Crystal & Space group & Theory & Result \\
\hline
MoVTi₄ & No. 38 & HISS & volume of the unit cell 193.8 Å³; number of formula units Z 2 \\
wurtzite CdTe & P63mc & PET-OMat-S (machine-learned potential) & volume of the unit cell (Z = 2) 145.5 Å³ \\